DFT results

compound	space group	experiment	method	result
Ge4TeSe3	R3m, #160	-	r2SCAN+rVV10	G-modulus 24 GPa; Young's modulus E 58 GPa
barium manganese tungsten oxide (BaMnWO6)	P312, #149	-	r2SCAN+U	G-modulus 43.2 GPa; Young's modulus E 114 GPa; Poisson's ratio 0.32; ρ 6.01 g/cm^3; bulk modulus B 95.7 GPa; elastic anisotropy index Aᵁ 1.4
Zr2Mn3Fe	C2	-	r²SCAN	G-modulus 62.5 GPa; Young's modulus E 152 GPa; Poisson's ratio 0.21; ρ 7.02 g/cm^3; bulk modulus B 88.5 GPa; elastic anisotropy index Aᵁ 0.17
anti-rutile Ti2N	-	density 4.913 g/cm³ (X-ray density)	r²SCAN	G-modulus 123 GPa; Young's modulus E 310 GPa; Poisson's ratio 0.26; ρ 4.95 g/cm^3; bulk modulus B 216 GPa; elastic anisotropy index Aᵁ 1.2
Cu2C3N3H3I2	Cmc21, #36	-	r²SCAN	G-modulus 9.9 GPa; Young's modulus E 24.8 GPa; Poisson's ratio 0.25; ρ 3.69 g/cm^3; bulk modulus B 16.7 GPa; elastic anisotropy index Aᵁ 0.22
sodium aluminum oxide (Na5AlO4)	Pmmn, #59	-	r²SCAN	G-modulus 28 GPa; Young's modulus E 72 GPa
Sr5(BO3)3F	Pnma, #62	-	r²SCAN	G-modulus 34.4 GPa; Young's modulus E 89.1 GPa; Poisson's ratio 0.29; ρ 4.21 g/cm^3; bulk modulus B 70.0 GPa; elastic anisotropy index Aᵁ 0.35
magnesium ruthenium arsenide (MgRuAs)	P-62m, #189	-	r²SCAN	G-modulus 61.3 GPa; Young's modulus E 161 GPa; Poisson's ratio 0.31; ρ 7.12 g/cm^3; bulk modulus B 142 GPa; elastic anisotropy index Aᵁ 0.32
CaAg4Al8 intermetallic	I4/mmm, #139	-	r²SCAN	G-modulus 51 GPa; Young's modulus E 129 GPa
CaCo2O4	P21/m	-	r²SCAN	G-modulus 77 GPa; Young's modulus E 200 GPa
SnGe2O4	P42/mbc, #135	-	r²SCAN	G-modulus 28 GPa; Young's modulus E 76 GPa
Sn7GeO16	Immm, #71	-	r²SCAN	G-modulus 101 GPa; Young's modulus E 261 GPa
calcium titanium oxide (Ca2Ti3O8)	C2/m, #12	-	r²SCAN	G-modulus 58 GPa; Young's modulus E 153 GPa
barium calcium cobalt oxide (Ba3CaCo2O8)	P-3m1, #164	-	r2SCAN+U	G-modulus 32.5 GPa; Young's modulus E 85.8 GPa; Poisson's ratio 0.32; ρ 5.10 g/cm^3; bulk modulus B 78.7 GPa; elastic anisotropy index Aᵁ 1.5
La4Cu3Zn	Pmm2	-	r²SCAN	G-modulus 12.8 GPa; Young's modulus E 35.5 GPa; Poisson's ratio 0.38; ρ 6.68 g/cm^3; bulk modulus B 51.3 GPa; elastic anisotropy index Aᵁ 0.40
Hf4InC2	Cmcm	-	r²SCAN	G-modulus 104 GPa; Young's modulus E 259 GPa
titanium tantalum gold nitride (Ti2TaAu2N2)	P63/mmc, #194	-	r²SCAN	G-modulus 73 GPa; Young's modulus E 195 GPa
SrYCuTe2Se	Cmcm, #63	-	r2SCAN+rVV10	G-modulus 30.1 GPa; Young's modulus E 75.2 GPa; Poisson's ratio 0.25; ρ 5.84 g/cm^3; bulk modulus B 50.1 GPa; elastic anisotropy index Aᵁ 0.26
SrCaCrNbO6	Pc, #7	-	r²SCAN	G-modulus 100 GPa; Young's modulus E 252 GPa
Mn2CrSbO6	P21/c	-	r2SCAN+U+rVV10	G-modulus 95 GPa; Young's modulus E 246 GPa
zinc cobalt oxide (ZnCo2O4)	Fd-3m, #227	-	r2SCAN+U	G-modulus 94 GPa; Young's modulus E 249 GPa
Mg2Cu3Ga intermetallic	P63/mmc, #194	-	r²SCAN	G-modulus 60.1 GPa; Young's modulus E 150 GPa; Poisson's ratio 0.25; ρ 5.90 g/cm^3; bulk modulus B 100 GPa; elastic anisotropy index Aᵁ 0.04
AsSe	P-3m1, #164	AsSe (monoclinic, P21/c): density 4.811 g/cm³; AsSe (amorphous): Young's modulus 12.96 GPa	r2SCAN+rVV10	G-modulus 25.3 GPa; Young's modulus E 62.6 GPa; Poisson's ratio 0.24; ρ 5.55 g/cm^3; bulk modulus B 31.2 GPa; elastic anisotropy index Aᵁ 2.8
palladium telluride (Pd3Te4)	C2/m, #12	-	r²SCAN	G-modulus 24 GPa; Young's modulus E 66 GPa
MgCoZn intermetallic	Imma, #74	-	r²SCAN	G-modulus 55 GPa; Young's modulus E 138 GPa
bismuth magnesium vanadium oxide (BiMg2VO6)	Pnma, #62	-	r²SCAN	G-modulus 43 GPa; Young's modulus E 111 GPa
scandium indium oxide (Sc2In4O9)	P-3c1, #165	-	r²SCAN	G-modulus 73 GPa; Young's modulus E 192 GPa
YHSe	P63/mmc	-	r²SCAN	G-modulus 67 GPa; Young's modulus E 160 GPa
TlBi3Te2I6	P-1	-	r2SCAN+rVV10	G-modulus 7 GPa; Young's modulus E 18 GPa
FeSiO3	Pbca, #61	shear modulus 52 GPa (ferrosilite, 298 K, Voigt-Reuss-Hill average)	r2SCAN+U	G-modulus 54 GPa; Young's modulus E 136 GPa
zirconium niobium silicide (ZrNbSi)	I4/mmm, #139	-	r²SCAN	G-modulus 65.8 GPa; Young's modulus E 173 GPa; Poisson's ratio 0.32; ρ 6.48 g/cm^3; bulk modulus B 156 GPa; elastic anisotropy index Aᵁ 5.5
Hf3Nb2Ir3 intermetallic	P63/mcm, #193	-	r²SCAN	G-modulus 79.9 GPa; Young's modulus E 212 GPa; Poisson's ratio 0.33; ρ 14.9 g/cm^3; bulk modulus B 205 GPa; elastic anisotropy index Aᵁ 0.26